Computed values

Task: estimate the DFT-PBEsol result for dicalcium lead tetraoxide (space group Pbam).
Answer: unit cell volume 192.1 Å³, number of formula units Z 2 and volume per atom 13.72 Å³

Task: estimate the DFT-r2SCAN result for BaRbI$_3$ (space group Pnma).
Answer: unit cell volume 939.4 Å³ and number of atoms in the cell 20